First-principles data

Compound, Space group, Theory, K/μ, Longitudinal wave velocity [km/s], Transverse sound velocity [km/s], Average speed of sound [km/s], Debye temperature (Θ_D) [K], Theoretical minimum κ_L [W m⁻¹ K⁻¹]
ZnV2S4, "Ima2, orthorhombic", r2SCAN, 2.08, 6.28, 3.40, 3.79, 431, 1.1